| Compound | Symmetry | Functional | Remark | Result |
|---|---|---|---|---|
| orthorhombic Al<sub>4</sub>IrPtSc<sub>2</sub> | #38 | r²SCAN | - | unit cell volume 276.3 Å³; number of atoms in the cell 16; volume per atom 17.27 Å³ |
| NbMoSi3C5 | P3m1 | SevenNet-l3i5 (machine-learned potential) | - | cell volume 116.1 Å³; number of atoms in the cell 10; volume per atom 11.61 Å³ |
| trigonal BrCuINa | #156 | PET-OMat-S (machine-learned potential) | - | cell volume 126.8 Å³; number of atoms in the cell 4; volume per atom 31.71 Å³ |
| Cs4ZnPAs | R3m | revPBE+D3(BJ) | - | unit-cell volume (hexagonal axes) 958.4 Å³; number of formula units Z 3; volume per atom 45.64 Å³ |
| hexagonal LiNbO<sub>2</sub> | #194 | PET-OMat-S (machine-learned potential) | - | conventional cell volume 78.82 Å³; number of atoms in the cell 8 |
| rhombohedral Br<sub>3</sub>Cl<sub>3</sub>Ti<sub>2</sub> | #146 | PBE+D3(BJ) | - | unit cell volume (hexagonal axes) 592.5 Å³; number of formula units Z 3 |
| Pa2GeAsTe2 | P42/mmc | r²SCAN | - | unit-cell volume 305.2 Å³; number of atoms in the cell 12 |
| GdY2Cd3 | P4/mmm | r²SCAN | - | cell volume V (Z = 1) 157.6 Å³ |
| SrEr2O4 | Pnma | r²SCAN | - | unit cell volume 397.3 Å³; number of formula units Z 4 |
| rhombohedral Br<sub>2</sub>Pb<sub>2</sub>S | #166 | LDA | - | unit-cell volume (hexagonal axes, Z = 3) 433.9 Å³; volume per atom 28.92 Å³ |
| orthorhombic GaN<sub>4</sub>Sc<sub>3</sub> | #65 | r²SCAN | - | volume of the conventional unit cell 174.9 Å³; number of formula units Z 2 |
| tetragonal FeIr<sub>2</sub>Mn | #123 | r²SCAN | - | conventional cell volume 54.04 Å³; number of formula units Z 1; volume per atom 13.51 Å³ |
| hexagonal RuSe<sub>2</sub> | #194 | r2SCAN+rVV10 | - | conventional cell volume (Z = 2) 122.7 Å³ |
| orthorhombic Hf<sub>4</sub>O | #64 | r2SCAN+rVV10 | - | volume of the conventional unit cell (Z = 4) 361.2 Å³; volume per atom 18.06 Å³ |
| monoclinic As<sub>2</sub>Ga<sub>2</sub>Se<sub>3</sub>Te<sub>3</sub> | #10 | HSE | - | unit cell volume 260.1 Å³; number of formula units Z 1; volume per atom 26.01 Å³ |
| tetragonal Au<sub>5</sub>CaGa | #119 | GGA-PBEsol | - | cell volume V 261.0 Å³; number of formula units Z 2 |
| orthorhombic Ba<sub>2</sub>O<sub>6</sub>SnTi | #25 | LDA+U | doubtful | volume of the unit cell (10 atoms) 131.0 Å³ |
| alpha-Li<sub>2</sub>O | - | GGA-PBEsol | - | unit cell volume 96.43 Å³; number of atoms in the cell 12 |
| ScCoAl5 | P4/mmm | r²SCAN | - | conventional cell volume (Z = 1) 111.6 Å³ |
| defect chalcopyrite Ga<sub>2</sub>Te<sub>4</sub>Zn | - | r²SCAN | - | volume of the unit cell (Z = 2) 431.8 Å³; volume per atom 30.84 Å³ |
| trigonal ordered MgS<sub>0.5</sub>Te<sub>0.5</sub> | #156 | CHGNet 0.3.0 (machine-learned potential) | - | volume of the unit cell (8 atoms) 226.5 Å³; volume per atom 28.31 Å³ |
| orthorhombic AgCu<sub>3</sub>O<sub>4</sub> | #69 | GGA-PBEsol | - | cell volume 369.3 Å³; number of formula units Z 4 |
| orthorhombic Ge<sub>2</sub>O<sub>8</sub>TiZr | #35 | r²SCAN | - | unit-cell volume 251.9 Å³; number of formula units Z 2 |
| hexagonal S<sub>4</sub>SnW | #187 | BEEF-vdW | - | unit cell volume 133.1 Å³; number of formula units Z 1 |